TiCo2IrSi5 (P3m1, #156) ((0001) plane strained biaxially by +1%) was studied in r2SCAN, where its relative change in the (0001) interplanar spacing equals -0.962 %.
Within r2SCAN, In2Ga2Sb3As (P3m1, #156) ((0001) plane strained biaxially by +3%) is found to have a relative change in the (0001) interplanar spacing of -1.275 %.